Simulation summary

CsTl (#70), (010)-oriented surface, CsTl termination above Cs4Tl4, from the bulk band edges | HSE | surface electron affinity: 1.61 eV
NiMn2I6 (#12) | r2SCAN+U+rVV10 | mean Bader charge (Ni): 0.80 e | mean Bader charge (Mn): 1.21 e | mean Bader charge (I): -0.54 e
Ba(OH)F (#31) | r²SCAN | hole mass (along a): 7.5 m_e | hole mass (along c): 17 m_e | hole mass (along b): 17 m_e
RhPd2 (I4/mmm) | r2SCAN + SOC | magnetic hardness parameter: 1.16 | bound on the energy product: 63 kJ/m³ | spin magnetisation: 0.56 T
LaPt5Ga2 (#71) | r²SCAN | volume: 17.7 Å³ per atom
LiTlZn2Br6 (#15) | r2SCAN+rVV10 | energy above hull: 60 meV/atom | cohesive energy: 2.71 eV/atom | density: 4.47 g/cm³ | formation energy with spin-orbit coupling: -1.072 eV/atom
Ga5As2PS3 (#25) | HSE | calculated band gap: 2.06 eV
YAg (100) (Pm-3m) contact on BaWO4 (001) (I41/a) | r2SCAN+rVV10 with HSE06 band edges (remark: this method failed a lab check: a barrier's change between two metals on one substrate) | electron barrier: 0.752 eV | hole barrier: 5.46 eV
La2NbO5 (#62) | r²SCAN | net magnetic moment: 0.12 μB per atom
layered LiRhO2 (#166), holes | HSE06 + SOC | Seebeck coefficient at 600 K (doping 1e+18 per cm³): 844 μV/K | Seebeck coefficient at 600 K (doping 1e+19 per cm³): 646 μV/K | Seebeck coefficient at 600 K (doping 1e+20 per cm³): 447 μV/K | Seebeck coefficient at 600 K (doping 1e+21 per cm³): 250 μV/K
Y4Ag3Au (#123) | r²SCAN | colour CIELAB (L*): 70 | colour CIELAB (a*): 7 | colour CIELAB (b*): 11 | colour CIELAB (C*): 13
BaHI3O9 (#14), missing O atom, position 4e, fractional coordinates 0.23, 0.63, 0.49, with the crystal's decomposition phases as atomic reservoirs | r2SCAN with HSE06 band edges (remark: further charges may be stable) | formation energy with Fermi level in mid gap: 1.56 eV